With MACE-MPA-0 (machine-learned potential), we obtain for trigonal stannic oxide [P3221, No. 154] a unit cell volume of 174.2 Å³, a number of formula units Z of 3 and a volume per atom of 19.35 Å³.
With DFT-PBE, we obtain for tetragonal platinum dibismuthide [I4/mmm, No. 139] a unit cell volume of 156.8 Å³, a number of atoms in the cell of 6 and a volume per atom of 26.13 Å³.
With DFT-PBEsol, we obtain for cubic aluminum [P4132, No. 213] a cell volume V of 333.6 Å³ and a number of atoms in the cell of 20.
Calculations on LiNbO3-type zinc metagermanate with DFT-r2SCAN yield a cell volume V (hexagonal axes) of 285.9 Å³ and a number of atoms in the cell of 30.
Calculations on monoclinic V2TiO4 [C2/m, No. 12] with r2SCAN+U yield a unit cell volume of 148.3 Å³ and a number of atoms in the cell of 14.
With MACE-MPA-0 (machine-learned potential), we obtain for perovskite KNiF3 [Pm-3m] a cell volume (5 atoms) of 67.41 Å³ and a volume per atom of 13.48 Å³.
With TM, we obtain for trigonal KCs2At3 [P-3m1, No. 164] a cell volume (Z = 1) of 330.2 Å³ and a volume per atom of 55.03 Å³.
Calculations on orthorhombic Ti2VHfO8 [Cmmm, No. 65] with DFT-PBEsol yield a cell volume of 258.3 Å³, a number of atoms in the cell of 24 and a volume per atom of 10.76 Å³.